First-principles data

Formula  Space group  Functional  Bulk modulus [GPa]
K3CrO4  Fmm2  r2SCAN+U  36
Zn12Ta  I4/mmm, no. 139  r2SCAN  116
Li3Cu3Zn2Al6SeS13  P1  r2SCAN  68
CsBeAs  C2/m  PBEsol  25
C8H5KO4  Pca2_1, no. 29  r2SCAN+rVV10  16
MoHf11  Immm, no. 71  PBEsol  113
Sc7HfO4N4  Cmmm  r2SCAN  207
TaHf7Mg3Na3N14  R3, no. 146  PBEsol  192